Simulation summary

SrCaAu2Zn in Imm2, +2% uniaxial strain along [001], other dimensions held by PET-MAD-S 1.6 (machine-learned potential) → frequency of the lowest Γ-point optical mode (negative values denote imaginary frequencies) 52.44 cm⁻¹
SnPt7 in Fm-3m, cubic by DFT-PBEsol → frequency of the lowest Γ-point optical mode (negative values denote imaginary frequencies) 65.13 cm⁻¹, electron-phonon coupling parameter 0.339, electronic mean free path ℓ at 300 K 3.982 nm
GaAu2BaGe in I-4m2, tetragonal, ε_biax = -0.75% in the (110) plane by DFT-r2SCAN → frequency of the lowest Γ-point optical mode (negative values denote imaginary frequencies) 56.33 cm⁻¹
Ga2Ag3Ca in Cmmm, orthorhombic by DFT-HSE06 → frequency of the lowest Γ-point optical mode (negative values denote imaginary frequencies) 50.01 cm⁻¹